First-principles data

Formula	Space group	Functional	Result
Ca3Mg2Ga	Cmmm	PET-OMat-S (machine-learned potential)	unit cell volume (24 atoms) 689.1 Å³
trirutile-type magnesium tantalate	-	r2SCAN meta-GGA	unit cell volume (18 atoms) 205.2 Å³
MnPtO$_{4}$	Pnc2	r²SCAN+U	unit cell volume (12 atoms) 119.2 Å³; volume per atom 9.930 Å³
Hf$_{2}$MoWFe$_{8}$	P3m1	PET-OMat-S (machine-learned potential)	unit cell volume 155.9 Å³; number of formula units Z 1; volume per atom 12.99 Å³